Simulation summary

We ran r²SCAN on KSbClF₃ in Pbca and found that its K 3p orbital occupancy per atom is 6.0, its barycentre of the filled part of the K 3p band referenced to the valence band edge Ev is -11.17 eV, its Sb 5s orbital occupancy per atom is 1.7, its barycentre of the filled part of the Sb 5s band referenced to the valence band edge Ev is -5.56 eV, its Sb 5p orbital occupancy per atom is 1.3 and its barycentre of the filled part of the Sb 5p band referenced to the valence band edge Ev is -3.56 eV.
We ran r²SCAN on GdTaC₂ in R3̄m and found that its Gd 5d orbital occupancy per atom is 2.1, its Gd 4f orbital occupancy per atom is 7.0, its DOS-weighted average of E − EF over occupied Gd 4f states is -3.82 eV, its Ta 5d orbital occupancy per atom is 3.5, its C 2p orbital occupancy per atom is 3.2 and its DOS-weighted average of E − EF over occupied C 2p states is -2.68 eV.
We ran r2SCAN+U+rVV10 on C4H14N2O10Te2V2 in P21/c and found that its Te 5p orbital occupancy per atom is 1.8 and its barycentre of the filled part of the Te 5p band referenced to the valence band edge Ev is -4.11 eV.
When CaAcZnGa in F-43m is calculated with r²SCAN, the Ac 6d orbital occupancy per atom is 2.8, the DOS-weighted average of E − EF over occupied Ac 6d states is -2.14 eV, the Ac 5f orbital occupancy per atom is 0.4, the DOS-weighted average of E − EF over occupied Ac 5f states is -1.72 eV, the Zn 3d orbital occupancy per atom is 10 and the DOS-weighted average of E − EF over occupied Zn 3d states is -7.42 eV.
When MgPd₁₄Ga in P4/mmm is calculated with r²SCAN, the Pd 4d orbital occupancy per atom is 9.3, the DOS-weighted average of E − EF over occupied Pd 4d states is -2.55 eV, the Ga 4s orbital occupancy per atom is 1.2, the DOS-weighted average of E − EF over occupied Ga 4s states is -6.98 eV, the Ga 4p orbital occupancy per atom is 2.0 and the DOS-weighted average of E − EF over occupied Ga 4p states is -3.91 eV.
When BaZnSn in P6₃/mmc is calculated with r²SCAN, the Ba 5p orbital occupancy per atom is 6.0, the DOS-weighted average of E − EF over occupied Ba 5p states is -13.99 eV, the Zn 3d orbital occupancy per atom is 10, the DOS-weighted average of E − EF over occupied Zn 3d states is -7.45 eV, the Sn 5s orbital occupancy per atom is 1.7 and the DOS-weighted average of E − EF over occupied Sn 5s states is -7.17 eV.
We ran r²SCAN on CeCo₂Ge₂ in I4/mmm and found that its Ce 5d orbital occupancy per atom is 2.4, its DOS-weighted average of E − EF over occupied Ce 5d states is -2.58 eV, its Ce 4f orbital occupancy per atom is 1.1, its DOS-weighted average of E − EF over occupied Ce 4f states is -0.52 eV, its Co 3d orbital occupancy per atom is 7.9 and its DOS-weighted average of E − EF over occupied Co 3d states is -1.78 eV.
When Sc₂Se₃ in P1̄ is calculated with r²SCAN, the Sc 3d orbital occupancy per atom is 1.6, the Se 4p orbital occupancy per atom is 4.7 and the barycentre of the filled part of the Se 4p band referenced to the valence band edge Ev is -2.36 eV.
When CaLaNS in R3m is calculated with r²SCAN, the La 5d orbital occupancy per atom is 1.8, the barycentre of the filled part of the La 5d band referenced to the valence band edge Ev is -2.11 eV, the La 4f orbital occupancy per atom is 0.2, the barycentre of the filled part of the La 4f band referenced to the valence band edge Ev is -0.68 eV, the N 2p orbital occupancy per atom is 4.2 and the barycentre of the filled part of the N 2p band referenced to the valence band edge Ev is -0.48 eV.
We ran r²SCAN on V₃Mo₃B₄ in Amm2 and found that its V 3d orbital occupancy per atom is 3.8, its DOS-weighted average of E − EF over occupied V 3d states is -2.48 eV, its Mo 4d orbital occupancy per atom is 5.2, its DOS-weighted average of E − EF over occupied Mo 4d states is -3.63 eV, its B 2p orbital occupancy per atom is 2.6 and its DOS-weighted average of E − EF over occupied B 2p states is -4.45 eV.
When Zr₄C₂SbSe in P6̄m2 is calculated with r²SCAN, the Sb 5p orbital occupancy per atom is 3.6, the DOS-weighted average of E − EF over occupied Sb 5p states is -3.28 eV, the Se 4p orbital occupancy per atom is 4.6 and the DOS-weighted average of E − EF over occupied Se 4p states is -4.61 eV.
When La2VIr4Si3 in P-4m2 is calculated with r²SCAN, the La 5d orbital occupancy per atom is 2.3, the DOS-weighted average of E − EF over occupied La 5d states is -2.87 eV, the La 4f orbital occupancy per atom is 0.2, the DOS-weighted average of E − EF over occupied La 4f states is -2.22 eV, the V 3d orbital occupancy per atom is 3.8 and the DOS-weighted average of E − EF over occupied V 3d states is -2.24 eV.
When Sr₂NiPt₃Sn₄ in P4̄m2 is calculated with r²SCAN, the Sn 5p orbital occupancy per atom is 3.0 and the DOS-weighted average of E − EF over occupied Sn 5p states is -3.20 eV.
When Ba₂PtTiO₆ in Fm3̄m is calculated with r²SCAN, the Ba 5p orbital occupancy per atom is 5.9, the barycentre of the filled part of the Ba 5p band referenced to the valence band edge Ev is -10.73 eV, the Pt 5d orbital occupancy per atom is 7.6, the barycentre of the filled part of the Pt 5d band referenced to the valence band edge Ev is -4.09 eV, the Ti 3d orbital occupancy per atom is 2.1 and the barycentre of the filled part of the Ti 3d band referenced to the valence band edge Ev is -3.75 eV.
We ran r2SCAN+rVV10 on C₁₂H₈N₂O₄S₂ in C2/c and found that its N 2p orbital occupancy per atom is 1.9, its barycentre of the filled part of the N 2p band referenced to the valence band edge Ev is -7.80 eV, its S 3p orbital occupancy per atom is 3.8 and its barycentre of the filled part of the S 3p band referenced to the valence band edge Ev is -2.80 eV.
We ran r²SCAN on Pb₂HgNpO₈ in Cmmm and found that its Pb 6s orbital occupancy per atom is 1.0, its barycentre of the filled part of the Pb 6s band referenced to the valence band edge Ev is -7.34 eV, its Pb 6p orbital occupancy per atom is 0.8, its barycentre of the filled part of the Pb 6p band referenced to the valence band edge Ev is -3.73 eV, its Hg 5d orbital occupancy per atom is 9.9 and its barycentre of the filled part of the Hg 5d band referenced to the valence band edge Ev is -4.99 eV.
We ran r²SCAN on Ba₂PtGe in Amm2 and found that its Ba 5p orbital occupancy per atom is 6.0, its DOS-weighted average of E − EF over occupied Ba 5p states is -14.13 eV, its Pt 5d orbital occupancy per atom is 9.3, its DOS-weighted average of E − EF over occupied Pt 5d states is -3.00 eV, its Ge 4s orbital occupancy per atom is 1.7 and its DOS-weighted average of E − EF over occupied Ge 4s states is -8.24 eV.
We ran r²SCAN on Pd₈AgGa₂ in C2/m and found that its Ga 4p orbital occupancy per atom is 2.0 and its DOS-weighted average of E − EF over occupied Ga 4p states is -3.99 eV.
We ran r2SCAN+U on Ca2FeO3Cl in P4/nmm and found that its Fe 3d orbital occupancy per atom is 5.7, its barycentre of the filled part of the Fe 3d band referenced to the valence band edge Ev is -5.31 eV, its O 2p orbital occupancy per atom is 5.3, its barycentre of the filled part of the O 2p band referenced to the valence band edge Ev is -2.54 eV, its Cl 3p orbital occupancy per atom is 5.7 and its barycentre of the filled part of the Cl 3p band referenced to the valence band edge Ev is -2.98 eV.
We ran r²SCAN on UAu₂Sn in I4/mmm and found that its U 6d orbital occupancy per atom is 2.8, its DOS-weighted average of E − EF over occupied U 6d states is -3.55 eV, its U 5f orbital occupancy per atom is 3.1, its DOS-weighted average of E − EF over occupied U 5f states is -0.81 eV, its Au 5d orbital occupancy per atom is 9.5 and its DOS-weighted average of E − EF over occupied Au 5d states is -5.04 eV.
We ran r2SCAN+rVV10 on C₁₆H₁₃ClO₃ in P1̄ and found that its Cl 3p orbital occupancy per atom is 5.1 and its barycentre of the filled part of the Cl 3p band referenced to the valence band edge Ev is -3.73 eV.
We ran r2SCAN+rVV10 on NaBaTaS₄ in P2₁/c and found that its Ba 5p orbital occupancy per atom is 6.0, its barycentre of the filled part of the Ba 5p band referenced to the valence band edge Ev is -11.63 eV, its Ta 5d orbital occupancy per atom is 3.7, its S 3p orbital occupancy per atom is 4.8 and its barycentre of the filled part of the S 3p band referenced to the valence band edge Ev is -1.60 eV.
When Ti8IrAl2 in Immm is calculated with r²SCAN, the Ti 3d orbital occupancy per atom is 2.9, the DOS-weighted average of E − EF over occupied Ti 3d states is -1.44 eV, the Ir 5d orbital occupancy per atom is 7.9, the DOS-weighted average of E − EF over occupied Ir 5d states is -3.94 eV, the Al 3p orbital occupancy per atom is 2.7 and the DOS-weighted average of E − EF over occupied Al 3p states is -2.35 eV.
We ran r²SCAN on Na₂UO₃(IO₃)₄ in C2 and found that its O 2p orbital occupancy per atom is 4.8 and its barycentre of the filled part of the O 2p band referenced to the valence band edge Ev is -2.09 eV.
We ran r2SCAN+rVV10 on PaI₄ in C2/c and found that its Pa 6d orbital occupancy per atom is 2.4, its Pa 5f orbital occupancy per atom is 1.8, its barycentre of the filled part of the Pa 5f band referenced to the valence band edge Ev is -0.84 eV, its I 5p orbital occupancy per atom is 5.1 and its barycentre of the filled part of the I 5p band referenced to the valence band edge Ev is -2.58 eV.
When NaLiMnO₃ in C2/m is calculated with r2SCAN+U, the Mn 3d orbital occupancy per atom is 4.8, the barycentre of the filled part of the Mn 3d band referenced to the valence band edge Ev is -3.56 eV, the O 2p orbital occupancy per atom is 5.1 and the barycentre of the filled part of the O 2p band referenced to the valence band edge Ev is -2.26 eV.
We ran r²SCAN on La5YCo3 in C2/m and found that its La 5d orbital occupancy per atom is 2.3, its DOS-weighted average of E − EF over occupied La 5d states is -1.62 eV, its La 4f orbital occupancy per atom is 0.2, its DOS-weighted average of E − EF over occupied La 4f states is -1.42 eV, its Y 4d orbital occupancy per atom is 1.8 and its DOS-weighted average of E − EF over occupied Y 4d states is -1.51 eV.
We ran r²SCAN on NbCo₂Pd in P4/mmm and found that its Nb 4d orbital occupancy per atom is 4.2, its DOS-weighted average of E − EF over occupied Nb 4d states is -3.48 eV, its Co 3d orbital occupancy per atom is 7.9, its DOS-weighted average of E − EF over occupied Co 3d states is -2.13 eV, its Pd 4d orbital occupancy per atom is 9.1 and its DOS-weighted average of E − EF over occupied Pd 4d states is -4.46 eV.
When SrMoON2 in P1 is calculated with r²SCAN, the Mo 4d orbital occupancy per atom is 3.7, the barycentre of the filled part of the Mo 4d band referenced to the valence band edge Ev is -4.26 eV, the O 2p orbital occupancy per atom is 5.0, the barycentre of the filled part of the O 2p band referenced to the valence band edge Ev is -3.12 eV, the N 2p orbital occupancy per atom is 4.1 and the barycentre of the filled part of the N 2p band referenced to the valence band edge Ev is -2.78 eV.
We ran r²SCAN on Ni12CuGa3 in P4/mmm and found that its Ni 3d orbital occupancy per atom is 8.8, its DOS-weighted average of E − EF over occupied Ni 3d states is -1.99 eV, its Cu 3d orbital occupancy per atom is 9.7, its DOS-weighted average of E − EF over occupied Cu 3d states is -3.10 eV, its Ga 4s orbital occupancy per atom is 1.3 and its DOS-weighted average of E − EF over occupied Ga 4s states is -7.58 eV.
When GaNbS2 in P-6m2 is calculated with r²SCAN, the Ga 4s orbital occupancy per atom is 1.7, the DOS-weighted average of E − EF over occupied Ga 4s states is -4.76 eV, the Ga 4p orbital occupancy per atom is 1.2, the Nb 4d orbital occupancy per atom is 4.2, the DOS-weighted average of E − EF over occupied Nb 4d states is -3.36 eV and the S 3p orbital occupancy per atom is 4.4.
When CoNiCuGe in F4̄3m is calculated with r²SCAN, the Ge 4s orbital occupancy per atom is 1.5, the DOS-weighted average of E − EF over occupied Ge 4s states is -10.10 eV, the Ge 4p orbital occupancy per atom is 3.3 and the DOS-weighted average of E − EF over occupied Ge 4p states is -4.79 eV.